m-zirconia, substitutional germanium on the zirconium site (Ge_Zr)
functional: PBE0
metastable (1-/0) acceptor level above the valence band: 4.35 eV
metastable (2-/1-) double acceptor level above the valence band: 3.84 eV

monoclinic hafnium oxide [P21/c], carbon–lithium complex (C_O–Li_i)
functional: DFT-HSE06
metastable (3+/4+) transition level above the valence band: 2.60 eV
metastable (3+/4+) transition level below the conduction band: 3.08 eV
metastable (2+/3+) triple donor level above the valence band: 2.63 eV
metastable (2+/3+) triple donor level below the conduction band: 3.06 eV
metastable (1+/2+) double donor level above the valence band: 2.57 eV
metastable (1+/2+) double donor level below the conduction band: 3.12 eV